Calculated properties

La3InSe6 [Cmc21]
functional: r2SCAN+rVV10
net magnetic moment: 0.00 μB per formula unit

Mo$_{3}$Cr$_{2}$MnB$_{4}$ [Amm2, orthorhombic]
functional: DFT-r2SCAN
total spin moment: 0.00 μB/formula unit

ZrRh4Ir [Cmmm]
functional: DFT-r2SCAN
net magnetic moment per f.u.: 0.00 μ_B

scheelite-type YCrO$_{4}$
functional: r2SCAN+U
remark: the magnetic order is undecided
total magnetic moment per formula unit: 0.00 μB

Ta$_{5}$Ni$_{2}$Ge$_{3}$ [P4/mbm, tetragonal]
functional: DFT-r2SCAN
total magnetic moment: 0.00 μB per formula unit

VRuCuAu [Pmmm, orthorhombic]
functional: DFT-r2SCAN
remark: doubtful; another spin order may be lower
total magnetic moment per formula unit: 1.06 μB

K2Ag3Pb2O6 [P-31m]
functional: DFT-r2SCAN
total magnetic moment per formula unit: 0.00 μB

NiRu$_{3}$Sb$_{8}$ [P2/m, monoclinic]
functional: DFT-r2SCAN
remark: the magnetic order is undecided
total magnetic moment per formula unit: 0.61 μB

TiFeAs [F$\bar{4}$3m, cubic]
functional: DFT-r2SCAN
net moment: 1.0 μB/formula unit

InF$_{3}$ [R$\bar{3}$c, rhombohedral]
functional: r2SCAN+rVV10
total spin moment: 0.00 μB/formula unit

Ag$_{2}$Nb$_{4}$O$_{11}$ [Cm, monoclinic]
functional: DFT-r2SCAN
total spin moment: 0.00 μB/formula unit

LaFe2Si [R-3m]
functional: r2SCAN+rVV10
remark: other calculations of this phase find no net moment
magnetic moment per formula unit: 3.48 μB

Cu$_{2}$NiTeO$_{6}$ [Ibca, orthorhombic]
functional: r2SCAN+U+rVV10
net magnetic moment: 0.00 μB per formula unit

BaBi$_{2}$O$_{4}$ [C2/m, monoclinic]
functional: r2SCAN+U
magnetic moment: 0.00 μB/formula unit

TaNbO$_{2}$Br$_{4}$ [P1, triclinic]
functional: r2SCAN+D4
total magnetic moment: 0.00 μB per formula unit

Mo$_{7}$Si$_{3}$ [Fmmm, orthorhombic]
functional: DFT-r2SCAN
total spin moment: 0.00 μB per formula unit